We ran r²SCAN on orthorhombic Y$_{11}$Pd$_4$Zn$_9$ (space group No. 65) and found that its per-atom electron population of the occupied Y(4d) states is 2.4, its occupied Y 4d band centre relative to E$_F$ is -1.94 eV, its per-atom electron population of the occupied Pd(4d) states is 9.3, its occupied Pd 4d band centre relative to E$_F$ is -3.67 eV, its per-atom electron population of the occupied Zn(3d) states is 9.9 and its occupied Zn 3d band centre relative to E$_F$ is -7.19 eV.

When tetragonal MgTiRu$_2$ (space group No. 123) is calculated with PET-OMat-S (machine-learned potential), the wavenumber of the lowest-lying optical phonon at the Brillouin zone centre (negative if imaginary) is 133.7 cm-1.

When CeRePO (space group P4/nmm) is calculated with r²SCAN, the saturation magnetic polarisation J$_s$ is 0.11 T and the spin polarisation at the Fermi level is 65 %.

We ran r²SCAN+rVV10 on orthorhombic molybdenum trioxide (MoO$_3$) (space group No. 63) (remark: has imaginary modes) and found that its most imaginary phonon frequency is -289 cm-1, its maximum phonon wavenumber is 1071 cm-1 and its frequency of the uppermost LO branch as q → 0 is 1071 cm-1.

We ran DFT-LDA on orthorhombic ordered Y$_2$As$_{0.5}$Sb$_{0.5}$Bi (space group No. 65) and found that its ΔE$_f$ is -1.22 eV/atom.

When tetragonal SrPt$_2$Bi$_2$ (space group No. 129) is calculated with r²SCAN+rVV10, the spectral width of the hyperbolic regime is 0.00 eV and the interband ε$_2$ averaged over 800–2500 nm is 30.

We ran r²SCAN on tetragonal AuBe$_{12}$ (space group No. 139) and found that its reflectance at 450 nm is 48 %, its reflectance at 550 nm is 43 %, its reflectance at 633 nm is 45 % and its reflectance at 650 nm is 46 %.

When monoclinic Ga$_2$O$_3$ (100) grown on CuAlSe$_2$ (101) is calculated with r²SCAN+rVV10, the separation work is 0.504 J/m2, the minimum atom–atom distance between film and substrate is 1.84 Å and the dipole-induced potential shift at the interface is -1.32 eV.

When PrMo6S8 (space group R-3) is calculated with r²SCAN, the interband imaginary permittivity ε″ at 0.5 eV is 6.4, the interband imaginary permittivity ε″ at 0.75 eV is 3.0, the interband imaginary permittivity ε″ at 1 eV is 2.4, the interband imaginary permittivity ε″ at 1.25 eV is 1.5, the interband imaginary permittivity ε″ at 1.5 eV is 5.2 and the interband imaginary permittivity ε″ at 2 eV is 12.

We ran r²SCAN+U on CaNi3(P2O7)2 (space group P21/c) and found that its bulk modulus is 110 GPa.

When orthorhombic Hf$_3$RhO (space group No. 63) is calculated with r²SCAN, the mean Bader atomic volume of hafnium is 15.2 Å3, the mean Bader atomic volume of rhodium is 24.9 Å3 and the mean Bader atomic volume of oxygen is 10.7 Å3.

When monoclinic KAmGeS$_4$ (space group No. 4) is calculated with r²SCAN+rVV10, the saturation magnetic polarisation J$_s$ is 0.39 T.

We ran r²SCAN+rVV10 on cubic Cs$_2$KYbBr$_6$ (space group No. 225) and found that its mean Bader atomic volume of cesium is 44.0 Å3, its mean Bader atomic volume of potassium is 19.1 Å3, its mean Bader atomic volume of ytterbium is 14.2 Å3 and its mean Bader atomic volume of bromine is 43.6 Å3.

When orthorhombic BaVN$_2$ (space group No. 64) is calculated with r²SCAN + SOC (remark: The undoped crystal's own electrons and holes change the coefficient by 10 μV/K or more up to 10¹⁸ per cm³ at 300 K, up to 10²⁰ at 600 K and up to 10²¹ at 900 K, and the second set's often at heavier doping and lower temperature too. Those values, of which some even have their sign reversed, hang on the gap, and on giving electrons and holes the same relaxation time. r2SCAN usually makes a gap too narrow), the Seebeck coefficient S of the undoped material at room temperature is 55 uV/K, the Seebeck coefficient S of the undoped material at 600 K is -60 uV/K and the Seebeck coefficient S of the undoped material at 900 K is -114 uV/K.

We ran r²SCAN on tetragonal Mg$_2$Ir$_3$PtGe$_4$ (space group No. 115) and found that its wavelength of the reflectance dip is 650 nm and its reflectance at the dip minimum is 52 %.

When hexagonal TaW$_2$AlC$_2$ (space group No. 194) is calculated with HSE, the computed band gap E$_g$ is 0.00 eV.